First-principles data

Crystal; Symmetry; Theory; Result
ZrIr2Co; P4/mmm; HSE06; "cell volume 57.73 Å³; number of atoms in the cell 4"
KWN2F; P4/mmm; PBE; "cell volume (5 atoms) 67.43 Å³; volume per atom 13.49 Å³"
Cd5HgSe3Te3; Cm; PBEsol; cell volume (24 atoms) 750.9 Å³
RhPt; P4/mmm; r2SCAN; "cell volume 29.08 Å³; number of formula units Z 1"
Sc2ZnAl3; P6_3/mmc; MACE-MPA-0 (machine-learned potential); "cell volume 214.2 Å³; number of atoms in the cell 12"
YAc(AsO4)2; I-4; r2SCAN; cell volume (24 atoms) 312.2 Å³
Mg2InO4; Fd-3m; r2SCAN; cell volume (Z = 8) 654.6 Å³
ZrNb2N3; I4/mmm; r2SCAN; cell volume (12 atoms) 135.1 Å³